compound, symmetry, functional, remark, formation energy from the elements [eV atom⁻¹]
ordered Zr0.625Ti0.375N, P4/mmm, r²SCAN+rVV10, doubtful: it includes the strain energy of another functional's geometry, -2.00